r2SCAN predicts that Ti3Ta2AlC2 (P3m1) has a unit cell volume of 114.8 Å³ and a number of formula units Z of 1.

CHGNet 0.3.0 (machine-learned potential) gives B1 InN a unit-cell volume of 105.6 Å³ and a number of formula units Z of 4.